DFT results

| formula | symmetry | theory | result |
|---|---|---|---|
| magnesium nickel gold nitride Mg2NiAuN | #123 | DFT-r2SCAN | EFG tensor eigenvalue Vzz for Mg -2.33 ×10²¹ V/m²; Mg-site field-gradient asymmetry parameter 0.04; magnitude of the Mg quadrupole coupling constant 11.2 MHz; frequency of the uppermost Mg NQR line 3.36 MHz; EFG tensor eigenvalue Vzz for Ni -1.21 ×10²¹ V/m²; Ni-site field-gradient asymmetry parameter 0.03 |
| Nb-Fe-In compound Nb4Fe2In5 | #10 | DFT-r2SCAN | EFG tensor eigenvalue Vzz for Fe -3.21 ×10²¹ V/m²; Fe-site field-gradient asymmetry parameter 0.71 |
| Sc-Co-Al compound Sc2Co3Al | #166 | DFT-r2SCAN | EFG tensor eigenvalue Vzz for Sc -0.55 ×10²¹ V/m²; Sc-site field-gradient asymmetry parameter 0.00; magnitude of the Sc quadrupole coupling constant 2.95 MHz; frequency of the uppermost Sc NQR line 0.632 MHz; EFG tensor eigenvalue Vzz for Co 0.98 ×10²¹ V/m²; Co-site field-gradient asymmetry parameter 0.65 |
| LiFeSiO4 | #7 | r2SCAN+U | EFG tensor eigenvalue Vzz for Si -0.97 ×10²¹ V/m²; Si-site field-gradient asymmetry parameter 0.85 |
| NaPrGeS4 | #11 | DFT-r2SCAN | EFG tensor eigenvalue Vzz for Na -0.35 ×10²¹ V/m²; Na-site field-gradient asymmetry parameter 0.82; magnitude of the Na quadrupole coupling constant 0.881 MHz; frequency of the uppermost Na NQR line 0.488 MHz; EFG tensor eigenvalue Vzz for Ge -3.15 ×10²¹ V/m²; Ge-site field-gradient asymmetry parameter 0.02 |
| gadolinium plutonium oxide Gd6PuO12 | #148 | r2SCAN+U | EFG tensor eigenvalue Vzz for Gd -21.8 ×10²¹ V/m²; Gd-site field-gradient asymmetry parameter 0.32; magnitude of the Gd quadrupole coupling constant 668 MHz; frequency of the uppermost Gd NQR line 340 MHz |
| Cd4SiS6 | #9 | DFT-r2SCAN | EFG tensor eigenvalue Vzz for Si 0.75 ×10²¹ V/m²; Si-site field-gradient asymmetry parameter 1 |
| C13H23BrO | P21 | r2SCAN+rVV10 | EFG tensor eigenvalue Vzz for O -17.4 ×10²¹ V/m²; O-site field-gradient asymmetry parameter 0.89; magnitude of the O quadrupole coupling constant 10.8 MHz; frequency of the uppermost O NQR line 2.90 MHz; EFG tensor eigenvalue Vzz for Br 63.6 ×10²¹ V/m²; Br-site field-gradient asymmetry parameter 0.03 |